Calculations on cubic Ni₄FeNb (space group No. 216) with r2SCAN meta-GGA yield a d_NN(Ni–Ni) of 2.32 Å, a minimum Fe–Ni interatomic distance of 2.73 Å and a minimum Nb–Ni interatomic distance of 2.73 Å.